DFT results

Calculations on MgAs2Te4 in R-3m with r²SCAN+rVV10 and r²SCAN yield a hole Fröhlich coupling constant of 0.886, a h⁺ polaron binding energy of 17 meV, a m_pol (holes) of 0.90 m₀ and a ⟨ħω_LO⟩ of 20 meV.